Simulation summary

| Formula | Space group | Theory | Result |
|---|---|---|---|
| Sc5SbAs3S | Imm2 | MACE-MPA-0 (machine-learned potential) | volume of the conventional unit cell 422.6 Å³; number of atoms in the cell 20 |
| C2N2Te2 | P2_12_12_1 | rev-vdW-DF2 | volume of the conventional unit cell (24 atoms) 558.0 Å³ |
| CsHg2TlTe4 | I222 | PET-MAD-S 1.6+D3(BJ) (machine-learned potential) | volume of the conventional unit cell (16 atoms) 646.6 Å³ |
| Hf2Nb2Ge3 | C2/m | PBEsol | volume of the conventional unit cell 249.3 Å³; number of formula units Z 2; volume per atom 17.80 Å³ |